Simulation summary

ordered Cs0.75Na0.25O2 in I-42m by r²SCAN shifted to the HSE06 gap -> n(0) 1.54, high-frequency relative permittivity 2.38, optical constant n at 589 nm 1.58, long-wavelength Δn 0.035, double refraction for 589 nm light 0.032, photon energy hν at the 1 per micron onset of direct absorption 2.56 eV